Task: estimate the r2SCAN result for the ε-tantalum mononitride (10-11) surface (#189) (N-terminated, with Ta beneath).
Answer: direction-averaged surface stress (tensile positive) 3.0 N/m

Task: estimate the r²SCAN+rVV10 result for the Ga<sub>7</sub>Te<sub>10</sub> (01-12) surface (#155) (Ga-terminated, with Ga and Te beneath).
Answer: direction-averaged surface stress (tensile positive) 0.2 N/m

Q: What does r2SCAN give for the (100) surface of L10 FePt (P4/mmm) (ending in half a plane of Fe over Pt)?
A: The direction-averaged surface stress (tensile positive) is 1.6 N/m.

Q: What does r2SCAN give for the Sn<sub>2</sub>Pd<sub>2</sub>Sc (100) surface (#59) (Sn2Pd2Sc-terminated, with Sn2Pd2Sc beneath)?
A: The direction-averaged surface stress (tensile positive) is 1.9 N/m.

Q: What does r2SCAN give for the GaFeMn (101) surface (#62) (Ga-terminated, with Mn beneath)?
A: The direction-averaged surface stress (tensile positive) is 1.8 N/m.

Q: What does r2SCAN give for the (101) surface of ThGeSe (I4/mmm) (ending in half a plane of Ge over Se)?
A: The direction-averaged surface stress (tensile positive) is 1.5 N/m.

Q: What does r2SCAN give for the AlAuDy (001) surface (#62) (Dy-terminated, with Au beneath)?
A: The direction-averaged surface stress (tensile positive) is 2.3 N/m.

Task: estimate the r2SCAN result for the AlPd<sub>4</sub>MgSc<sub>2</sub> (101) surface (#123) (terminated by a half layer of MgAl, with 2 Pd beneath).
Answer: direction-averaged surface stress (tensile positive) 0.5 N/m

Task: estimate the r2SCAN result for the RbSbBrF<sub>3</sub> (1-10) surface (#2) (F-terminated, with Sb beneath).
Answer: direction-averaged surface stress (tensile positive) 0.2 N/m

Q: What does r2SCAN give for the CuNi<sub>2</sub>Ti (100) surface (#59) (CuNi2Ti-terminated, with CuNi2Ti beneath)?
A: The direction-averaged surface stress (tensile positive) is 2.0 N/m.

Task: estimate the r²SCAN+rVV10 result for the C<sub>6</sub>H<sub>6</sub>O<sub>4</sub> (10-1) surface (#11) (terminated by O (out of CO<sub>2</sub>), with O, H, CO (out of CO<sub>2</sub>) and C<sub>2</sub>H beneath).
Answer: direction-averaged surface stress (tensile positive) 0.0 N/m

Task: estimate the r2SCAN result for the Mo<sub>2</sub>Er<sub>2</sub>C<sub>3</sub> (31-1) surface (#12) (Mo-terminated, with Er<sub>2</sub>C<sub>3</sub> beneath).
Answer: direction-averaged surface stress (tensile positive) 1.3 N/m